Compound & Space group & Case & Theory & Remark & Result \\
\hline
BaMg$_2$Sn$_4$ & Immm & - & r2SCAN & - & 5p-projected electron count per Ba site in the occupied bands 6.0; centroid of the occupied Ba 5p PDOS (E$_F$ = 0) -14.35 eV; 5s-projected electron count per Sn site in the occupied bands 1.7; centroid of the occupied Sn 5s PDOS (E$_F$ = 0) -7.22 eV; 5p-projected electron count per Sn site in the occupied bands 3.3; centroid of the occupied Sn 5p PDOS (E$_F$ = 0) -2.46 eV \\
interface of ZnCdSe (Zn fraction 0.6875) with ZnMgSe (Zn fraction 0.25) (substrate: Zn$_{0.75}$Cd$_{0.25}$Se(001)) & - & - & HSE06 + SOC & - & CBO (Zn$_{0.25}$Mg$_{0.75}$Se relative to Zn$_{0.6875}$Cd$_{0.3125}$Se) 0.570 eV; VBO (Zn$_{0.6875}$Cd$_{0.3125}$Se relative to Zn$_{0.25}$Mg$_{0.75}$Se) 0.653 eV; theoretical band gap of Zn$_{0.6875}$Cd$_{0.3125}$Se 1.91 eV; theoretical band gap of Zn$_{0.25}$Mg$_{0.75}$Se 3.13 eV \\
Ca2Ge7O16 & P-4b2 & interstitial Ca & r2SCAN with HSE06 band edges & further charges may be stable & no. of unpaired electrons for defect charge +2 0.00; no. of unpaired electrons for defect charge +1 1 \\
Zn2FeWO6 & P21/c & - & r2SCAN+U & - & AFM–PM transition temperature T$_N$ 16 K; mean-field estimate of the ordering temperature 20 K; Curie-Weiss temperature θ$_{CW}$ -21 K; magnon bandwidth 2.9 meV; maximum magnon velocity 1.8 km/s; slowest magnon speed 1.3 km/s \\